DFT results

With r2SCAN + SOC, we obtain for n-type conduction in Pd5GaP (No. 123) (remark: The undoped crystal's own electrons and holes change the coefficient by 10 μV/K or more up to 10²¹ per cm³ at 300 K, up to 10²¹ at 600 K and up to 10²¹ at 900 K, and the second set's often at heavier doping and lower temperature too. Those values hang on the overlap, and on giving electrons and holes the same relaxation time. r2SCAN can close a real gap) a Seebeck coefficient at 900 K (doping 1e+18 per cm³) of -5 μV/K, a Seebeck coefficient at 900 K (doping 1e+19 per cm³) of -5 μV/K, a Seebeck coefficient at 900 K (doping 1e+20 per cm³) of -6 μV/K and a Seebeck coefficient at 900 K (doping 1e+21 per cm³) of -12 μV/K. Calculations on Ac3AlVS7 (P63) with r2SCAN meta-GGA yield a mean spins with what they induce (V) of 2.84 μB. With r2SCAN meta-GGA, we obtain for Ba2LaBiO6 (R-3) a lowest optical phonon at the zone centre (negative if imaginary) of 31.34 cm⁻¹, a mean electronic relative permittivity of 4.445, a long-wavelength refractive index (mean over directions) of 2.108 and a birefringence (extraordinary less ordinary index) of -0.034. Calculations on Ca2MgTeS2 (No. 15) with r2SCAN meta-GGA (remark: doubtful: the cell and its end members may not have kept one structure) yield an energy of mixing from Ca2MgS3 and Ca2MgTe3 in the Immm structure of 58.26 meV/atom. Calculations on NaMgSbSe3 (No. 11) with r2SCAN+rVV10 yield an energy above hull of 34 meV/atom, a cohesive energy of 3.27 eV/atom, a density of 4.76 g/cm³ and a formation energy with spin-orbit coupling of -0.952 eV/atom. Calculations on a Si-for-Ga substitution (SiGa) in CuAu-ordered Ga0.5Al0.5As (No. 115) with r2SCAN with HSE06 band edges yield a transition level above valence band (+1/0) of 1.83 eV and a transition level below conduction band (+1/0) of 0.02 eV. With r2SCAN meta-GGA, we obtain for Tl2CdCl2F2 (No. 139) a mean Bader charge (Tl) of 0.80 e, a mean Bader charge (Cd) of 1.39 e, a mean Bader charge (Cl) of -0.69 e and a mean Bader charge (F) of -0.80 e. Calculations on Ti4GaSnC2 (No. 187) with r2SCAN meta-GGA yield a field gradient Vzz (C) of 0.17 ×10²¹ V/m² and a field gradient's asymmetry (C) of 0.00. Calculations on BaCaAg2As2 (P-3m1) with DFT (PBEsol) yield a formation energy of -0.78 eV/atom. With r2SCAN + SOC, we obtain for CaAg6F8 (No. 148) (remark: The undoped crystal's own electrons and holes change the coefficient by 10 μV/K or more up to 10¹⁸ per cm³ at 600 K and up to 10¹⁹ at 900 K, and the second set's often at heavier doping and lower temperature too. Those values, of which some even have their sign reversed, hang on the gap, and on giving electrons and holes the same relaxation time. r2SCAN usually makes a gap too narrow. HSE06 gives these bands a gap of 2.36 eV; The holes are so heavy that they may hop rather than move in bands, which the calculation assumes) a undoped conductivity over relaxation time (600 K) of 0.00067 ×10¹⁸ per Ω m s and a undoped conductivity over relaxation time (900 K) of 0.035 ×10¹⁸ per Ω m s. Calculations on Ba2Al2O5 (No. 61) with HSE06 hybrid DFT yield a volume of 15.4 Å³/atom. Calculations on a Ni-for-In substitution (NiIn) in La3InO6 (No. 36) with r2SCAN with HSE06 band edges yield a transition level above valence band (+2/+1) of 0.62 eV, a transition level below conduction band (+2/+1) of 3.66 eV, a transition level above valence band (-1/-2) of 3.35 eV, a transition level below conduction band (-1/-2) of 0.92 eV and a transition level above valence band (-2/-3) of 4.23 eV. Calculations on ZrTiNb2O6N2 (No. 2) with DD-RSH-CAM with spin-orbit coupling yield a calculated excess of the least direct gap over the band gap by DD-RSH-CAM of 0.01 eV. Calculations on Mo2CrSi6 (No. 21) with r2SCAN shifted to the HSE06 gap yield a calculated onset above band gap of 0.65 eV, an onset of direct absorption at 10 per μm of 1.51 eV, a direct absorption at 589 nm of 51 per μm and an efficiency of an ideal solar cell 0.5 μm thick by direct absorption of 11.1 %. With HSE06 with r2SCAN's spin-orbit shift, we obtain for 1L-MoSTe/1L-PtTe2 a calculated lower sheet's gap of 0.646 eV and a calculated upper sheet's gap of 1.49 eV. Calculations on CrPt6Ga (No. 123) with OFR2 yield a density of states within about 0.2 eV of the Fermi level of 1.068 states/eV per atom, a spin polarisation near the Fermi level of 43.56 % and a largest spin moment on one atom of 2.808 μB.